First-principles data

At the AMSET without the carriers' screening of phonons (r²SCAN's bands fitted to HSE06's, with spin-orbit coupling) level, TlCuZrSe$_3$ [Cmcm] (temperature: 900, bands: hse06, carriers: holes, doping: 19) shows an AMSET thermopower at 900 K for 10¹⁹ cm⁻³ hole doping of 422 uV/K, a p-type PF_max (AMSET, 900 K) of 6.4 μW/(cm K²), a p-type PF_max (AMSET, best axis, 900 K) of 10.4 μW/(cm K²), an AMSET p-type PF_best/PF_worst at 900 K and the optimal doping for the best axis of 8.9 and a maximum p-type thermoelectric figure of merit at 900 K (assumed κ$_L$) of 0.42.